When Ca₃N₂ (calcium nitride) (space group #12) is calculated with r2SCAN+rVV10, the volume of the conventional unit cell (Z = 6) is 508.5 Å³. When ScTaO₄ (scandium tantalate) (space group #15) is calculated with DFT-PBEsol, the conventional cell volume (Z = 4) is 261.9 Å³ and the volume per atom is 10.91 Å³. When ZrN2O5 (space group P-1) is calculated with r2SCAN+rVV10, the conventional cell volume (64 atoms) is 846.1 Å³. We ran SevenNet-l3i5 (machine-learned potential) on Sc₅InN₆ (space group #65) and found that its unit-cell volume (24 atoms) is 282.9 Å³. When L10 MnPd is calculated with DFT-HSE06, the cell volume is 30.97 Å³ and the number of atoms in the cell is 2. We ran DFT-PBEsol on FrGaSSe (space group #2) and found that its unit cell volume is 261.1 Å³ and its number of atoms in the cell is 8. When AlPaO4 (space group I41/amd) is calculated with DFT-r2SCAN, the unit-cell volume (Z = 4) is 307.7 Å³. When GdScF₆ (space group #148) is calculated with r2SCAN+rVV10, the unit cell volume (hexagonal axes, 24 atoms) is 372.2 Å³. We ran PET-OMat-S (machine-learned potential) on La₄Co₂Si₃Ge (space group #8) and found that its unit cell volume is 450.4 Å³ and its number of formula units Z is 2. When VZn₃ (space group #123) is calculated with DFT-r2SCAN, the unit-cell volume (4 atoms) is 55.60 Å³. When Bi2Sb2Se3STe2 (space group Pm) is calculated with DFT (LDA), the cell volume is 276.2 Å³ and the number of formula units Z is 1. When NaAg₄Sb₂ (space group #166) is calculated with DFT-PBEsol, the volume of the unit cell (hexagonal axes, Z = 3) is 459.6 Å³. We ran DFT-PBEsol on Cd₂SeS (space group #156) and found that its conventional cell volume is 105.5 Å³ and its number of formula units Z is 1. We ran DFT-r2SCAN on ScPdPtAl (space group #216) and found that its volume of the conventional unit cell is 254.9 Å³ and its number of atoms in the cell is 16. We ran DFT-r2SCAN on HfNF (space group #74) and found that its volume of the unit cell (Z = 4) is 180.6 Å³. When Sb₃Se₄ (space group #176) is calculated with DFT-r2SCAN, the volume of the conventional unit cell is 399.2 Å³ and the number of formula units Z is 2. When LaAgPbSb (space group P4/nmm) is calculated with PET-OMAD-S (machine-learned potential), the unit cell volume is 208.0 Å³ and the number of atoms in the cell is 8. When chalcopyrite CdSiAs2 (space group I-42d) is calculated with DFT-r2SCAN, the volume of the conventional unit cell (Z = 4) is 383.0 Å³. We ran LAK on BeZn2 (space group I4/mmm) and found that its cell volume V is 76.63 Å³, its number of formula units Z is 2 and its volume per atom is 12.77 Å³. We ran r2SCAN+rVV10 on BaSnAs2 (space group I-42d) and found that its conventional cell volume (16 atoms) is 497.9 Å³. When V3Al (space group P4/mmm) is calculated with DFT-HSE06, the unit cell volume is 54.33 Å³ and the number of formula units Z is 1. We ran DFT-r2SCAN on rutile titania (space group #136) and found that its volume of the conventional unit cell (6 atoms) is 62.41 Å³. We ran DFT-HSE06 on fluorite-type palladium dihydride and found that its cell volume V is 86.35 Å³, its number of formula units Z is 4 and its volume per atom is 7.196 Å³. We ran DFT-r2SCAN on Ta₃C₂ (space group #164) and found that its volume of the unit cell (Z = 4) is 255.0 Å³.